Computed values

| formula | symmetry | functional | net moment [μB/formula unit] |
|---|---|---|---|
| TiGaAl | Cmcm | r2SCAN | 0.00 |